Computed values

Within r2SCAN+rVV10 with HSE06 band edges, F on Te's site in LaYTe3 (Cmcm) (site 8f at 0 0.35 0.56, in the growth that favours it most) is found to have an E_f(q = +1, EF = E_VBM) of 0.66 eV and an E_f(q = 0, EF = E_VBM) of 1.21 eV.